Simulation summary

At the r2SCAN meta-GGA level, La3Ag2In9 (space group Immm) shows an interband ε2 (0.5 eV) of 64, an interband ε2 (0.75 eV) of 42, an interband ε2 (1 eV) of 35, an interband ε2 (1.25 eV) of 32, an interband ε2 (1.5 eV) of 33 and an interband ε2 (2 eV) of 23. According to r2SCAN meta-GGA, orthorhombic Al4Cu2LaSi (space group No. 25) has an interband ε2 (3 eV) of 21 and an interband ε2 (5 eV) of 7.0. At the r2SCAN meta-GGA level, Mo5CrGa2 (space group P-4m2) shows an interband ε2 (0.5 eV) of 94, an interband ε2 (0.75 eV) of 61, an interband ε2 (1 eV) of 47, an interband ε2 (1.25 eV) of 39, an interband ε2 (1.5 eV) of 39 and an interband ε2 (2 eV) of 35. At the r2SCAN meta-GGA level, tetragonal BaCu6P2 (space group No. 123) shows an interband ε2 (0.5 eV) of 7.7, an interband ε2 (0.75 eV) of 10, an interband ε2 (1 eV) of 18, an interband ε2 (1.25 eV) of 15, an interband ε2 (1.5 eV) of 14 and an interband ε2 (2 eV) of 14.